Simulation summary

r2SCAN+rVV10 predicts that I8Sr3Yb (Cm) has a field gradient Vzz (Yb) of 3.50 ×10²¹ V/m² and a field gradient's asymmetry (Yb) of 0.58.
CHGNet 0.3.0 (machine-learned potential) gives B8NbV (C2/m) (under 6 GPa pressure) a volume of 8.1 Å³/atom.